Formula; Space group; Case; Method; Remark; Result
cubic barium chloride; Fm-3m; CB electrons; r²SCAN + spin-orbit coupling; -; "Seebeck coefficient α for a doping density of 1e+18/cm³ at 900 K -740 μV/K; Seebeck coefficient α for a doping density of 1e+19/cm³ at 900 K -542 μV/K; Seebeck coefficient α for a doping density of 1e+20/cm³ at 900 K -345 μV/K; Seebeck coefficient α for a doping density of 1e+21/cm³ at 900 K -164 μV/K"
orthorhombic LaAgO3; Pbcm; hole-type charge carriers; r²SCAN + spin-orbit coupling; The undoped crystal's own electrons and holes change the coefficient by 10 μV/K or more up to 10¹⁸ per cm³ at 900 K, and the second set's often at heavier doping and lower temperature too. Those values hang on the gap, and on giving electrons and holes the same relaxation time. r2SCAN usually makes a gap too narrow; "Seebeck coefficient α for a doping density of 1e+18/cm³ at 900 K 790 μV/K; Seebeck coefficient α for a doping density of 1e+19/cm³ at 900 K 609 μV/K; Seebeck coefficient α for a doping density of 1e+20/cm³ at 900 K 411 μV/K; Seebeck coefficient α for a doping density of 1e+21/cm³ at 900 K 216 μV/K"
KBiSe2; R-3m; electrons; r²SCAN + spin-orbit coupling; The undoped crystal's own electrons and holes change the coefficient by 10 μV/K or more up to 10¹⁸ per cm³ at 900 K, and the second set's often at heavier doping and lower temperature too. Those values hang on the gap, and on giving electrons and holes the same relaxation time. r2SCAN usually makes a gap too narrow. HSE06 gives these bands a gap of 1.17 eV; "Seebeck coefficient α for a doping density of 1e+18/cm³ at 900 K -433 μV/K; Seebeck coefficient α for a doping density of 1e+19/cm³ at 900 K -328 μV/K; Seebeck coefficient α for a doping density of 1e+20/cm³ at 900 K -153 μV/K"
cubic Ca6HfO8; Fm-3m; hole-type charge carriers; r²SCAN + spin-orbit coupling; -; "Seebeck coefficient α for a doping density of 1e+18/cm³ at 900 K 872 μV/K; Seebeck coefficient α for a doping density of 1e+19/cm³ at 900 K 674 μV/K; Seebeck coefficient α for a doping density of 1e+20/cm³ at 900 K 475 μV/K; Seebeck coefficient α for a doping density of 1e+21/cm³ at 900 K 278 μV/K"
trigonal lithium hexahydroxoplatinate(IV); P-3; CB electrons; HSE06 + spin-orbit coupling; -; "Seebeck coefficient α for a doping density of 1e+18/cm³ at 900 K -794 μV/K; Seebeck coefficient α for a doping density of 1e+19/cm³ at 900 K -595 μV/K; Seebeck coefficient α for a doping density of 1e+20/cm³ at 900 K -398 μV/K; Seebeck coefficient α for a doping density of 1e+21/cm³ at 900 K -208 μV/K"
monoclinic gold(I) fluoride; P21/m; hole-type charge carriers; r²SCAN + spin-orbit coupling; The undoped crystal's own electrons and holes change the coefficient by 10 μV/K or more up to 10²⁰ per cm³ at 300 K, up to 10²⁰ at 600 K and up to 10²⁰ at 900 K, and the second set's often at heavier doping and lower temperature too. Those values hang on the overlap, and on giving electrons and holes the same relaxation time. r2SCAN can close a real gap. HSE06 gives these bands a gap of 0.23 eV; "Seebeck coefficient α for a doping density of 1e+18/cm³ at 900 K 16 μV/K; Seebeck coefficient α for a doping density of 1e+19/cm³ at 900 K 18 μV/K; Seebeck coefficient α for a doping density of 1e+20/cm³ at 900 K 31 μV/K; Seebeck coefficient α for a doping density of 1e+21/cm³ at 900 K 37 μV/K"
orthorhombic AgB3O5; Pna21; CB electrons; r²SCAN + spin-orbit coupling; -; "Seebeck coefficient α for a doping density of 1e+18/cm³ at 900 K -632 μV/K; Seebeck coefficient α for a doping density of 1e+19/cm³ at 900 K -435 μV/K; Seebeck coefficient α for a doping density of 1e+20/cm³ at 900 K -243 μV/K; Seebeck coefficient α for a doping density of 1e+21/cm³ at 900 K -92 μV/K"
monoclinic CuMgInTe3; Cm; CB electrons; r²SCAN + spin-orbit coupling; The undoped crystal's own electrons and holes change the coefficient by 10 μV/K or more up to 10¹⁸ per cm³ at 900 K, and the second set's often at heavier doping and lower temperature too. Those values hang on the gap, and on giving electrons and holes the same relaxation time. r2SCAN usually makes a gap too narrow. HSE06 gives these bands a gap of 1.24 eV; "Seebeck coefficient α for a doping density of 1e+18/cm³ at 900 K -474 μV/K; Seebeck coefficient α for a doping density of 1e+19/cm³ at 900 K -342 μV/K; Seebeck coefficient α for a doping density of 1e+20/cm³ at 900 K -185 μV/K; Seebeck coefficient α for a doping density of 1e+21/cm³ at 900 K -76 μV/K"